Formula; Symmetry; Method; Elastic constant C11 [GPa]; Elastic constant C12 [GPa]; Elastic constant C13 [GPa]; Elastic constant C33 [GPa]; Elastic constant C44 [GPa]; Elastic constant C66 [GPa]
SmCo4B4; P42/n; r2SCAN; 337; 132; 113; 488; 111; 122